{"compound": "Lu2Al3C3N", "space_group": "P6_3/mmc", "system": "temperature: 900, bands: hse06, carriers: electrons, doping: 19", "method": "AMSET without the carriers' screening of phonons (r2SCAN's bands fitted to HSE06's, with spin-orbit coupling)", "Seebeck coefficient with 10¹⁹ electrons per cm³ at 900 K by AMSET [μV/K]": -392, "peak power factor with electrons at 900 K by AMSET [μW/(cm K²)]": 17.9, "peak power factor with electrons at 900 K by AMSET along the best axis [μW/(cm K²)]": 26.4, "ratio of the best axis's peak power factor with electrons at 900 K by AMSET to the worst axis's at that doping": 16.1, "peak figure of merit with electrons at 900 K for an assumed lattice": 0.87}
{"compound": "MgZnTeSe", "space_group": "Pca2_1", "system": "temperature: 900, bands: hse06, carriers: electrons, doping: 19", "method": "AMSET without the carriers' screening of phonons (r2SCAN's bands fitted to HSE06's, with spin-orbit coupling)", "Seebeck coefficient with 10¹⁹ electrons per cm³ at 900 K by AMSET [μV/K]": -217, "peak power factor with electrons at 900 K by AMSET [μW/(cm K²)]": 4.9, "peak power factor with electrons at 900 K by AMSET along the best axis [μW/(cm K²)]": 5.2, "ratio of the best axis's peak power factor with electrons at 900 K by AMSET to the worst axis's at that doping": 1.1, "peak figure of merit with electrons at 900 K for an assumed lattice": 0.34}